Within LDA against the same mixture relaxed again, Sc6Rh8Hg3 [P4/mmm] (compare: mixture) is found to have a LDA decomposition energy (compound minus competing-phase mixture) of 47 meV atom⁻¹.